r²SCAN run on trigonal TaMoInC (P-3m1, #164) finished: unit cell volume = 120.7 Å³, number of formula units Z = 2, volume per atom = 15.09 Å³